r2SCAN+D4 run on C₂H₄O₂Se₂ [No. 4] finished: volume of the conventional unit cell = 315.6 Å³, number of formula units Z = 2, volume per atom = 15.78 Å³
PBE0 run on C3 Cl1 F1 O3 Os1 [No. 144] finished: unit cell volume = 617.0 Å³, number of atoms in the cell = 27, volume per atom = 22.85 Å³
DFT-r2SCAN run on K2PtCl6-type rubidium hexachlorotitanate finished: cell volume = 1002 Å³, number of atoms in the cell = 36
DFT-r2SCAN run on FeRuSi2 [P4/mmm] finished: volume of the conventional unit cell = 45.74 Å³, number of atoms in the cell = 4, volume per atom = 11.43 Å³
DFT-PBEsol run on dihafnium nitride (Hf₂N) [No. 58] finished: volume of the conventional unit cell = 90.15 Å³, number of formula units Z = 2
DFT (LDA) run on Cu1 La1 S3 [No. 167] finished: volume of the conventional unit cell (hexagonal axes, Z = 6) = 551.1 Å³, volume per atom = 18.37 Å³
DFT-r2SCAN run on mercury telluride (HgTe) [No. 15] finished: volume of the unit cell (16 atoms) = 529.3 Å³
DFT-r2SCAN run on As4 Ba3 Ga1 Na3 [No. 186] finished: unit cell volume (22 atoms) = 667.5 Å³, volume per atom = 30.34 Å³